We ran r²SCAN+rVV10 with HSE06 band edges on an InGaP2(001) [zincblende (100)]/InGaN2(100) [wurtzite (11-20)] stack and found that its E_v(InGaP2) - E_v(InGaN2) is 0.23 eV and its E_c(InGaP2) - E_c(InGaN2) is 0.41 eV.

We ran r²SCAN+rVV10 with HSE06 band edges on an YVO4(110)/4H SiC(10-10) stack and found that its E_v(YVO4) - E_v(SiC) is -2.71 eV and its E_c(YVO4) - E_c(SiC) is -1.39 eV.

We ran r²SCAN+rVV10 with HSE06 band edges on a CaZnF4(112)/YCuS2(100) stack, lattice match 2 and found that its E_v(CaZnF4) - E_v(YCuS2) is -4.56 eV and its E_c(CaZnF4) - E_c(YCuS2) is 0.614 eV.

We ran r²SCAN+rVV10 with HSE06 band edges on Fm-3m RbF(100) on P-421m BaTe3(001) and found that its E_v(RbF) - E_v(BaTe3) is -1.67 eV and its E_c(RbF) - E_c(BaTe3) is 4.69 eV.

When a Ge2Sb2Te5(0001)/rhombohedral Ga2O3(0001) stack is calculated with r²SCAN+rVV10 with HSE06 band edges, the E_v(Ge2Sb2Te5) - E_v(Ga2O3) is 2.20 eV and the E_c(Ge2Sb2Te5) - E_c(Ga2O3) is -2.10 eV.

When P-3m1 La2O3(0001) on I-42d AgGaSe2(110) is calculated with r²SCAN+rVV10 with HSE06 band edges, the E_v(La2O3) - E_v(AgGaSe2) is -1.47 eV and the E_c(La2O3) - E_c(AgGaSe2) is 2.41 eV.

When a MgSe2(100)/Si(111) stack is calculated with r²SCAN+rVV10 with HSE06 band edges, the E_v(MgSe2) - E_v(Si) is -1.32 eV and the E_c(MgSe2) - E_c(Si) is 0.23 eV.

When a WSe2(0001)/cubic CdSe(111)A stack is calculated with r²SCAN+rVV10 with HSE06 band edges, the E_v(WSe2) - E_v(CdSe) is 0.215 eV and the E_c(WSe2) - E_c(CdSe) is 0.241 eV.

We ran r²SCAN+rVV10 with HSE06 band edges on a GeS(100)/TiS2(0001) stack and found that its E_v(GeS) - E_v(TiS2) is 0.12 eV and its E_c(GeS) - E_c(TiS2) is 1.20 eV.